At the r²SCAN level, Sc4Co (I4/m) shows a unit cell volume (10 atoms) of 209.0 Å³.

According to r²SCAN, TiZn13O14 (P1) has a volume of the unit cell (Z = 1) of 336.3 Å³ and a volume per atom of 12.01 Å³.